Computed values

At the r2SCAN+rVV10, against HSE06's band edges level, an interstitial hydrogen atom in monoclinic CuTe2I (space group P21/c) shows a donor ionisation energy (EC − ED) of 0.67 eV, an acceptor level of interstitial hydrogen above the valence-band maximum of 0.79 eV and a distance of the deepest charge transition level from the closer band edge of 0.67 eV.
According to r2SCAN+rVV10, against HSE06's band edges, interstitial H in Ba2YAlPo5 (space group Cmc21) has a donor ionisation energy (EC − ED) of 0.56 eV, an acceptor level above the VBM of 0.58 eV and a distance of the deepest charge transition level from the closer band edge of 0.56 eV.
According to r2SCAN+rVV10, against HSE06's band edges, an interstitial hydrogen atom in sulvanite Cu3NbTe4 (space group P-43m) has a donor ionisation energy (EC − ED) of 0.93 eV, an acceptor level above the VBM of 0.90 eV and a distance of the deepest charge transition level from the closer band edge of 0.62 eV.
According to r2SCAN+rVV10, against HSE06's band edges, an interstitial hydrogen atom in tetragonal NaAlPo2 (space group I4/mcm) has a donor ionisation energy (EC − ED) of 0.53 eV, an acceptor level of interstitial hydrogen above the valence-band maximum of 0.91 eV and a distance of the deepest charge transition level from the closer band edge of 0.53 eV.
At the r2SCAN, against HSE06's band edges level, an interstitial hydrogen atom in orthorhombic CdPbSb2As4P8 (space group Pnma) shows a donor ionisation energy (EC − ED) of 0.46 eV, an acceptor level above the VBM of 0.54 eV and a distance of the deepest charge transition level from the closer band edge of 0.46 eV.
According to r2SCAN+rVV10, against HSE06's band edges, interstitial H in TlLaTe2 (space group R-3m) has a donor ionisation energy (EC − ED) of 1.33 eV.